Calculated properties

We ran HSE06 hybrid DFT on Zr₅WZn₂ in I4/mmm, No. 139 ((110) biaxial strain, ε = -1%) and found that its density of states within about 0.2 eV of the Fermi level is 0.878 states/eV per atom.

When Hf2CuZn in Fm-3m is calculated with r2SCAN meta-GGA, the elastic constant (C11) is 164 GPa, the elastic constant (C12) is 114 GPa and the elastic constant (C44) is 67.3 GPa.